When cubic Er3Al5O12 (erbium aluminium garnet) (Ia-3d, cubic) is calculated with r2SCAN+D3, the conventional cell volume is 1685 Å³ and the number of atoms in the cell is 160.
We ran HSE06 on Cs2NaCdF6 (Fm-3m) and found that its conventional cell volume is 733.3 Å³, its number of atoms in the cell is 40 and its volume per atom is 18.33 Å³.
When rhombohedral CuGaO4Tm (R3m, rhombohedral) is calculated with r2SCAN, the conventional cell volume (hexagonal axes) is 249.3 Å³, the number of formula units Z is 3 and the volume per atom is 11.87 Å³.
We ran LDA on cubic BiNa3S4 (I-43m, cubic) and found that its conventional cell volume (Z = 2) is 349.1 Å³.
When tetragonal Cd7STe6 (I-4m2, tetragonal) is calculated with PBEsol, the conventional cell volume is 916.0 Å³ and the number of atoms in the cell is 28.
We ran r2SCAN+rVV10 on monoclinic C14H14N8S4 (P21/c, monoclinic) and found that its conventional cell volume (80 atoms) is 872.8 Å³.
We ran PET-OMAD-S (machine-learned potential) on MnP-type tungsten monophosphide and found that its conventional cell volume is 114.4 Å³, its number of formula units Z is 4 and its volume per atom is 14.30 Å³.
When monoclinic GaInSb2Se2 (Pm, monoclinic) is calculated with rVV10, the conventional cell volume is 193.9 Å³ and the number of atoms in the cell is 6.
When cubic MgO8V4 (F-43m, cubic) is calculated with MACE-MPA-0 (machine-learned potential), the conventional cell volume (52 atoms) is 622.3 Å³ and the volume per atom is 11.97 Å³.
When rhombohedral Br6Li2Pd (R-3, rhombohedral) is calculated with rev-vdW-DF2, the conventional cell volume (hexagonal axes) is 663.7 Å³, the number of formula units Z is 3 and the volume per atom is 24.58 Å³.
When Nb14ZnSn (P4/mmm) is calculated with r2SCAN, the conventional cell volume is 288.8 Å³ and the number of atoms in the cell is 16.
We ran MACE-MPA-0 (machine-learned potential) on hexagonal MgZr8 (P6/mmm, hexagonal) and found that its conventional cell volume (9 atoms) is 206.0 Å³ and its volume per atom is 22.89 Å³.